Formula, Symmetry, Functional, Result
Ti4C3P, P63/mmc, r2SCAN, ⟨q_Bader⟩(Ti) 1.72 e; ⟨q_Bader⟩(C) -1.87 e; ⟨q_Bader⟩(P) -1.27 e
La2 Rh9 Sr1, R-3m, r2SCAN, ⟨q_Bader⟩(Sr) 1.36 e; ⟨q_Bader⟩(La) 1.43 e; ⟨q_Bader⟩(Rh) -0.47 e
CaCuF5, P21/c, r2SCAN, ⟨q_Bader⟩(Ca) 1.71 e; ⟨q_Bader⟩(Cu) 1.79 e; ⟨q_Bader⟩(F) -0.70 e
Mn3 Ru1 Sc2, C2/m, r2SCAN, ⟨q_Bader⟩(Sc) 1.46 e; ⟨q_Bader⟩(Mn) -0.37 e; ⟨q_Bader⟩(Ru) -1.80 e